A15 V3Sn by r2SCAN meta-GGA → unit cell volume 120.5 Å³, number of atoms in the cell 8
rocksalt YN by rev-vdW-DF2 → unit cell volume (Z = 4) 117.5 Å³, volume per atom 14.69 Å³